DFT results

Compound & Symmetry & System & Method & Remark & Result \\
\hline
Hf2Ni2Ga & Cmmm & - & r2SCAN meta-GGA & - & C_abs/V of a small sphere in water (400–700 nm) 15 μm²/μm³; C_abs/V of a small sphere in water (700–1350 nm) 5.1 μm²/μm³ \\
lutetium niobate (110)/MgTe2O5(010) heterostructure & - & - & r2SCAN+rVV10 with HSE06 band edges & - & valence band step from MgTe2O5 to LuNbO4 -1.06 eV; conduction band step from MgTe2O5 to LuNbO4 0.870 eV \\
HfZrO4 & Pc & Sr on Hf's site next to Ta on Hf's site, an ordered alloy & PBE0 & the host may rearrange around Sr_Hf–Ta_Hf(+2); the host may rearrange around Sr_Hf(+1) & association energy (Sr_Hf^• + Ta_Hf^• → (Sr_Hf–Ta_Hf)^••, > 0 is attractive) 0.13 eV \\
KSi2P3 & C2/c, No. 15 & Si_i defect & r2SCAN with HSE06 band edges & - & 300 K emission peak width (FWHM) for capture of a VBM hole by the +1 charge state 0.33 eV \\
P63/mmc MoTe2(0001) on R-3m Sr3P2O8(0001) & - & - & r2SCAN+rVV10 & - & work of separation W_sep 0.32 J/m²; smallest cross-interface atomic separation 3.40 Å; dipole-induced potential shift at the interface 0.40 eV \\
WCrN2 & Cm, No. 8 & -1.5% biaxial strain parallel to (001) & r2SCAN meta-GGA & - & net magnetization 0.0 μB/atom \\
CdRb2Br2F2 & I4/mmm, No. 139 & - & r2SCAN+rVV10 & - & net magnetization 0.0 μB/atom \\
Ti3HfSe8 & P1, No. 1 & - & r2SCAN meta-GGA & - & volume per atom 22 A^3/atom \\